DFT results

Q: What does DFT-r2SCAN give for SrLaMgRuO₆ (Pc)?
A: The V/N is 12.2 Å3/atom.

Q: What does DFT-r2SCAN give for RbClO2 (Cmcm)?
A: The calculated electronic band gap is 2.87 eV.

Task: estimate the DFT-r2SCAN result for BaPdSn2Ge (I4mm).
Answer: n(Ba 5p) per atom summed over filled states 6.0, occupied Ba 5p band center relative to the Fermi level -13.75 eV, n(Pd 4d) per atom summed over filled states 9.4, occupied Pd 4d band center relative to the Fermi level -3.47 eV, n(Sn 5s) per atom summed over filled states 1.6 and occupied Sn 5s band center relative to the Fermi level -7.06 eV

Q: What does r²SCAN+SOC give for Co$_2$Pt (No. 164)?
A: The near-Fermi-level density of states (DOS, window half-width ≈ 0.2 eV) is 0.750 states/eV per atom, the highest spin moment of any atom is 1.951 μ_B and the maximum absolute m$_{orb}$ over all atomic sites is 0.083 μ_B.

Q: What does DFT-r2SCAN give for W$_2$Fe$_{21}$B$_6$ (No. 225)?
A: The m(W) is -0.66 μ_B and the m(B) is -0.20 μ_B.

Task: estimate the DFT-r2SCAN result for double perovskite Sr$_2$ZnUO$_6$.
Answer: averaged LO-phonon energy E$_{LO}$ 56 meV

Task: estimate the r²SCAN+rVV10 result for TlGeON (No. 29).
Answer: Bader partial charge averaged over Tl sites 0.70 e, Bader partial charge averaged over Ge sites 2.21 e, Bader partial charge averaged over O sites -1.27 e and Bader partial charge averaged over N sites -1.64 e

Q: What does DFT-r2SCAN give for Cu$_2$HgSiSe$_2$S$_2$ (No. 5) (at 300 K)?
A: The phonon thermal conductivity is 1.3 W/m·K, the k$_L$ (no isotope scattering) is 1.4 W/m·K, the phonon thermal conductivity for a grain size of 100 nm is 0.84 W/m·K, the phononic thermal diffusivity is 0.74 mm²/s, the constant-volume volumetric heat capacity ρc_v is 1.82 MJ/(m³ K) and the specific-heat-weighted anharmonic phonon linewidth in percent of frequency is 4.2.

Q: What does DFT-r2SCAN give for MgNi6P4 (P-6m2)?
A: The elastic constant C$_{11}$ is 273 GPa, the elastic constant C$_{12}$ is 151 GPa, the elastic constant C$_{13}$ is 131 GPa, the elastic constant C$_{33}$ is 265 GPa and the elastic constant C$_{44}$ is 50.5 GPa.

Task: estimate the r²SCAN+rVV10 result for a-Zn$_{0.65}$Ga$_{0.35}$O$_{1.175}$ (remark: a learned potential made the glass).
Answer: Cahill-Watson-Pohl minimum thermal conductivity at T = 300 K 0.96 W/m·K, high-temperature amorphous limit of thermal conductivity (Cahill–Pohl) 1.1 W/m·K, longitudinal elastic wave speed 5.17 km/s and transverse acoustic velocity 2.56 km/s

Q: What does Stillinger-Weber (force field) give for zinc-blende ZnSe (F-43m) (+1% uniaxial strain along [110], other dimensions held)?
A: The ΔE vs. the undeformed cell is 0.729 meV atom⁻¹ and the uniaxial tensile stress (negative in compression) is 1.076 GPa.

Q: What does DFT-r2SCAN give for Ca$_6$AuIn$_2$ (No. 189)?
A: The formation energy from the elements is -0.50 eV atom⁻¹.